Calculated properties

[PBEsol] SnCa2Sr4GeTe8 (#12): unit cell volume (32 atoms) = 1061 Å³, volume per atom = 33.16 Å³
[PET-OMat-S+D3(BJ) (machine-learned potential)] In4Ga4AsP3Sb4 (#156): unit-cell volume (16 atoms) = 440.2 Å³
[PBEsol] platinum monoboride (PtB) (#63): unit-cell volume = 85.05 Å³, number of formula units Z = 4
[r2SCAN] AuNaCO3 (#193): unit cell volume (Z = 6) = 721.8 Å³
[r2SCAN+U] Co3WP6O24 (#1): conventional cell volume = 445.7 Å³, number of atoms in the cell = 34
[PET-OMat-S (machine-learned potential)] CoTa (Pm-3m) (remark: not the ground state): cell volume (2 atoms) = 29.11 Å³
[PBEsol] VCuBr2F (P2/m): cell volume (5 atoms) = 98.05 Å³, volume per atom = 19.61 Å³
[PET-MAD-S 1.6 (machine-learned potential)] AlBNSb (Pmm2): conventional cell volume (Z = 1) = 58.50 Å³, volume per atom = 14.63 Å³